DFT (r2SCAN) run on Ba2ZnSn3 (space group Pmm2) finished: E_above_hull = 41 meV per atom, cohesion energy = 3.18 eV per atom, D(EF) = 0.43 per eV per atom, γ_band = 6.12 mJ/(mol K²), ρ = 5.74 g/cm³, formation energy with SOC = -0.632 eV per atom
PBEsol+DMFT run on WCo2 (space group Fd-3m) finished: Sommerfeld coefficient γ = 17.280 mJ/(mol K²)
DFT (r2SCAN) run on Hf3Pd4P3 (space group Pnma) finished: E_above_hull = 26 meV per atom, cohesion energy = 5.59 eV per atom, D(EF) = 0.43 per eV per atom, γ_band = 10.2 mJ/(mol K²), ρ = 11.28 g/cm³, formation energy with SOC = -1.019 eV per atom
DFT (r2SCAN) run on HfZrInC (space group R3m) finished: E_above_hull = 21 meV per atom, cohesion energy = 6.32 eV per atom, D(EF) = 0.23 per eV per atom, γ_band = 2.12 mJ/(mol K²), ρ = 9.15 g/cm³, formation energy with SOC = -0.808 eV per atom
r2SCAN+rVV10 run on Ca3Bi2 (space group P-3m1) finished: isochoric heat capacity CV at T = 50 K = 59.0 J/(mol K), isochoric heat capacity CV at T = 100 K = 96.5 J/(mol K), isochoric heat capacity CV at T = 200 K = 116.5 J/(mol K), isochoric heat capacity CV at T = 298 K = 121.0 J/(mol K), isochoric heat capacity CV at T = 600 K = 123.5 J/(mol K), isochoric heat capacity CV at T = 1000 K = 124.5 J/(mol K)
r2SCAN+U run on hexagonal MnScO3 finished: equilibrium volume at 300 K = 11.12 Å³/atom, density at 300 K = 4.42 g/cm³, bulk modulus without zero-point or thermal effects = 186 GPa, bulk modulus B at 0 K = 181 GPa, bulk modulus B at 300 K = 179 GPa, isobaric heat capacity at 300 K = 95.5 J/(mol K); vs measured: density 4350 kg/m³
DFT (r2SCAN) run on W4Ir5Zn (space group P4/mmm) finished: E_above_hull = 6 meV per atom, cohesion energy = 7.21 eV per atom, D(EF) = 0.41 per eV per atom, γ_band = 9.6 mJ/(mol K²), ρ = 19.97 g/cm³, formation energy with SOC = -0.295 eV per atom
DFT (r2SCAN) run on Ba4EuPt3O12 (space group C2/m) finished: E_above_hull = 3 meV per atom, cohesion energy = 5.10 eV per atom, D(EF) = 0.28 per eV per atom, γ_band = 13.0 mJ/(mol K²), ρ = 8.04 g/cm³, formation energy with SOC = -2.045 eV per atom